| Formula | Space group | Functional | Result |
|---|---|---|---|
| cubic Cr<sub>3</sub>Sn | Pm-3n | DFT (LDA) | cell volume 103.3 Å³; number of formula units Z 2 |
| α-BaO<sub>8</sub>P<sub>2</sub>Sn | - | MACE-MPA-0 (machine-learned potential) | cell volume 358.1 Å³; number of atoms in the cell 24 |
| rhombohedral ordered Sn<sub>0.25</sub>Si<sub>0.75</sub> | R3m | GFN1-xTB (tight binding) | cell volume (hexagonal axes, 12 atoms) 289.4 Å³ |
| Hf4AlB2Te | P-6m2 | DFT (r2SCAN) | cell volume 146.4 Å³; number of formula units Z 1; volume per atom 18.30 Å³ |
| hexagonal Ba<sub>2</sub>Ni | P6<sub>3</sub>mc | r2SCAN+rVV10 | cell volume 249.2 Å³; number of atoms in the cell 6 |
| hexagonal ordered Hf<sub>0.5</sub>Zr<sub>0.5</sub>SeTe | P-6m2 | rVV10 | cell volume 171.9 Å³; number of atoms in the cell 6 |
| hexagonal PdSb<sub>2</sub>Th<sub>6</sub> | P-62m | r2SCAN+rVV10 | cell volume 261.4 Å³; number of atoms in the cell 9 |
| gamma''-NbNi<sub>3</sub> | - | PET-OMat-S (machine-learned potential) | cell volume (Z = 2) 99.13 Å³ |
| tetragonal MoTa<sub>3</sub>W<sub>2</sub> | P4/mmm | EAM (force field) | cell volume 100.5 Å³; number of atoms in the cell 6 |
| monoclinic F<sub>2</sub>H<sub>4</sub>P<sub>2</sub>Sn | C2/m | rVV10 | cell volume 262.3 Å³; number of atoms in the cell 18 |
| monoclinic BiO<sub>11</sub>SbTi<sub>4</sub> | Cm | DFT (r2SCAN) | cell volume 412.6 Å³; number of atoms in the cell 34 |
| VFe2 | Immm | MACE-MPA-0 (machine-learned potential) | cell volume (Z = 2) 72.74 Å³ |